Simulation summary

crystal; space group; system; method; remark; result
InAlPAs; R3m; -1% biaxial strain in the (0001) plane; GGA-PBEsol; -; "lowest optical phonon frequency at Γ (imaginary shown as negative) 58.74 cm⁻¹; κl,avg (300 K) 31.08 W/mK; basal-plane (⊥ c) lattice thermal conductivity at T = 300 K 32.84 W/mK; lattice thermal conductivity in the c direction at 300 K 27.57 W/mK; κl,avg (300 K, no isotope scattering) 31.16 W/mK"
PbZnSe2; Cm, No. 8; -; r²SCAN; -; lowest optical phonon frequency at Γ (imaginary shown as negative) 33.19 cm⁻¹
ZrMoSe2Te2; P3m1, No. 156; -; rVV10; -; lowest optical phonon frequency at Γ (imaginary shown as negative) 27.21 cm⁻¹
iron monoboride (FeB); Cmcm, No. 63; +6.75% [100]/[001] shear strain; HSE12s; doubtful; lowest optical phonon frequency at Γ (imaginary shown as negative) -249.7 cm⁻¹
Na4ZnAs2; R-3m; -2.4% biaxial strain in the (0001) plane, other dimensions held; HSE; -; lowest optical phonon frequency at Γ (imaginary shown as negative) 40.15 cm⁻¹
Li2AgBiBr6; R3, No. 146; ε_biax = +1% in the (0001) plane; r²SCAN; -; "lowest optical phonon frequency at Γ (imaginary shown as negative) 38.56 cm⁻¹; orientationally averaged electronic relative permittivity εr,∞ 4.373; isotropically averaged refractive index n(λ → ∞) 2.091; optical birefringence (extraordinary minus ordinary) -0.008"
MgZrZn2; Amm2; -; GGA-PBEsol; -; "lowest optical phonon frequency at Γ (imaginary shown as negative) 98.90 cm⁻¹; electron-phonon coupling parameter 0.630; 300 K electron mean free path 3.682 nm"
Ga4Al2As3P3; P3m1; -; GGA-PBEsol; -; lowest optical phonon frequency at Γ (imaginary shown as negative) 42.08 cm⁻¹